Computed values

According to r2SCAN + spin-orbit coupling, AsMn5Rh6 (No. 71) has a spin magnetization of 1.56 T.